Simulation summary

| crystal | symmetry | theory | result |
|---|---|---|---|
| rhombohedral Ta3ZrCa4N8 | R-3m, no. 166 | r2SCAN | intensity reflection coefficient at 450 nm 25 %; intensity reflection coefficient at 550 nm 16 %; intensity reflection coefficient at 633 nm 14 %; intensity reflection coefficient at 650 nm 13 % |
| zinc blende CuCl | F-43m, no. 216 | r2SCAN + spin-orbit coupling | depth of the split-off band below the valence-band maximum 0.094 eV; valence-band spin splitting 0.00 meV; spin splitting ΔCB 0.00 meV |